{"formula": "a-Hf–Si–La–O (18 at.% Hf, 9 at.% Si, 7.6 at.% La and 65.4 at.% O)", "xc": "r2SCAN+rVV10", "remark": "a learned potential made the glass", "vibrational entropy at 300 K [k_B per atom]": 2.39, "zero-point vibrational energy (ZPVE) [meV per atom]": 73.8}
{"formula": "bulk NiAl3", "xc": "r2SCAN", "relative volume change upon formation from the pure elements [%]": -1.68, "Δ_fH [kJ/mol]": -159.48, "E(compound) − E(competing phases) [kJ/mol]": -4.84, "elastic modulus [GPa]": 187.200, "bulk modulus of elasticity [GPa]": 125.5, "shear modulus [GPa]": 74.8}
{"formula": "BaPt2CuZn4", "sg": "R-3m", "xc": "r2SCAN", "energy above hull (E_hull) [meV per atom]": 92, "energy of cohesion [eV/atom]": 3.33, "density of states at the Fermi level [per eV per atom]": 0.53, "Sommerfeld parameter γ from the bare DOS at E_F [mJ/(mol K²)]": 10.00, "mass density [g/cm³]": 9.56, "spin-orbit-corrected formation energy per atom [eV/atom]": -0.417}
{"formula": "Ta2Co3Al", "sg": "Cmmm", "xc": "PBEsol+DMFT", "linear specific heat coefficient γ [mJ/(mol K²)]": 20.196}
{"formula": "KSn2Cl5", "sg": "I4/mcm", "xc": "r2SCAN+rVV10", "vibrational contribution to the entropy at 50 K [J/(mol K)]": 63.2, "vibrational contribution to the entropy at 100 K [J/(mol K)]": 150.4, "vibrational contribution to the entropy at 200 K [J/(mol K)]": 269.6, "vibrational contribution to the entropy at 298 K [J/(mol K)]": 344.8, "vibrational contribution to the entropy at 600 K [J/(mol K)]": 482.4, "vibrational contribution to the entropy at 1000 K [J/(mol K)]": 583.2}
{"formula": "LaMgSi2", "sg": "I41/amd", "xc": "r2SCAN", "C_V,m at 50 K [J/(mol K)]": 19.6, "C_V,m at 100 K [J/(mol K)]": 52.0, "C_V,m at 200 K [J/(mol K)]": 81.2, "C_V,m at 298 K [J/(mol K)]": 90.4, "C_V,m at 600 K [J/(mol K)]": 97.2, "C_V,m at 1000 K [J/(mol K)]": 98.8}
{"formula": "Ru4Rh3", "sg": "P63/m", "xc": "PBEsol+DMFT", "linear specific heat coefficient γ [mJ/(mol K²)]": 15.820}
{"formula": "Mo2Si2O7", "sg": "C2/m", "xc": "a learned potential, quasi-harmonic to first order, at constant pressure, without any electrons' part, on a structure that the potential relaxed and DFT didn't", "MLIP-predicted specific heat at constant pressure at 300 K [J/(mol K)]": 183}
{"formula": "Ba3Pd2Au4", "sg": "C2/m", "xc": "r2SCAN", "energy above hull (E_hull) [meV per atom]": 24, "energy of cohesion [eV/atom]": 3.85, "density of states at the Fermi level [per eV per atom]": 0.33, "Sommerfeld parameter γ from the bare DOS at E_F [mJ/(mol K²)]": 6.93, "mass density [g/cm³]": 9.43, "spin-orbit-corrected formation energy per atom [eV/atom]": -0.725}
{"formula": "ScRhPtIn", "sg": "I-4m2", "xc": "PBEsol+DMFT", "linear specific heat coefficient γ [mJ/(mol K²)]": 2.776}
{"formula": "InGa6Al", "sg": "Amm2", "xc": "r2SCAN", "energy above hull (E_hull) [meV per atom]": 139, "energy of cohesion [eV/atom]": 2.74, "density of states at the Fermi level [per eV per atom]": 0.43, "Sommerfeld parameter γ from the bare DOS at E_F [mJ/(mol K²)]": 8.08, "mass density [g/cm³]": 6.11}
{"formula": "Cu2Ag7", "sg": "I4/mmm", "xc": "r2SCAN", "energy above hull (E_hull) [meV per atom]": 35, "energy of cohesion [eV/atom]": 3.06, "density of states at the Fermi level [per eV per atom]": 0.27, "Sommerfeld parameter γ from the bare DOS at E_F [mJ/(mol K²)]": 5.67, "mass density [g/cm³]": 10.18}